Simulation summary

Cu2Ge2LaY [P-3m1, No. 164] by r2SCAN -> calculated band gap Eg 0.00 eV
Ag2Ga5 [R-3m, No. 166] by r2SCAN -> per-atom electron population of the occupied Ag(4d) states 9.8, centroid of the occupied Ag 4d PDOS (EF = 0) -5.23 eV, per-atom electron population of the occupied Ga(4s) states 1.3, centroid of the occupied Ga 4s PDOS (EF = 0) -5.39 eV, per-atom electron population of the occupied Ga(4p) states 1.9, centroid of the occupied Ga 4p PDOS (EF = 0) -4.26 eV
F-43m GaSb(110) on Pnma Sr3SiO(100) by r²SCAN+rVV10 with HSE06 band edges -> VBO (GaSb relative to Sr3SiO) -0.147 eV, CBO (GaSb relative to Sr3SiO) -0.216 eV
P6/mmm LaCu2(0001) on Fm-3m SrO(100), fit 2 by r²SCAN+rVV10 with HSE06 band edges (remark: this method failed a lab check: a barrier's change between two metals on one substrate) -> φBn 1.44 eV, φBp 3.33 eV
CuIn3P2Te2 [P-4m2], (001) surface, ending in half a plane of Cu over Te, from the bulk band edges by r²SCAN+rVV10 -> surface electron affinity χ 4.39 eV
RbNpO2(NO3)3 [R-3c] by r²SCAN+U -> mean atomic volume 14.9 A^3/atom
BaBiPt2Sb [P21/m, No. 11] by r²SCAN+rVV10 -> N_5d(EF) of Ba in states/(eV·Ba atom) 0.41, N_5d(EF) of Pt in states/(eV·Pt atom) 0.35, N_6s(EF) of Bi in states/(eV·Bi atom) 0.051, N_6p(EF) of Bi in states/(eV·Bi atom) 0.42, N_5s(EF) of Sb in states/(eV·Sb atom) 0.047, N_5p(EF) of Sb in states/(eV·Sb atom) 0.54
aluminium arsenide [P4/nmm, No. 129] by r²SCAN+rVV10 -> frequency of the lowest Γ-point optical mode (negative values denote imaginary frequencies) 126.0 cm⁻¹
Ag2BaLa [Pmn21, No. 31] by r2SCAN -> interband imaginary permittivity ε″ at 0.5 eV 61, interband imaginary permittivity ε″ at 0.75 eV 50, interband imaginary permittivity ε″ at 1 eV 39, interband imaginary permittivity ε″ at 1.25 eV 23, interband imaginary permittivity ε″ at 1.5 eV 15, interband imaginary permittivity ε″ at 2 eV 10
AsMnS4 [C2/m, No. 12], evaluated at temperature T = 300 K by r²SCAN+rVV10 -> median mean free path (MFP) of heat-conducting phonons 57 nm, median phonon group velocity (heat-carrying modes) 3.6 km/s, median heat-carrier lifetime 13 ps
Fe5Ta4Ti [P4/mmm, No. 123] by PBEsol+SOC -> DOS within ~0.2 eV of EF 0.952 states/eV per atom, maximum spin magnetic moment on a single atom 1.139 μB, maximum absolute local orbital moment 0.043 μB
Au6HfNb [C2/m, No. 12] by r2SCAN -> mean Hf Bader volume 12.8 Å^3, mean Nb Bader volume 13.7 Å^3, mean Au Bader volume 19.2 Å^3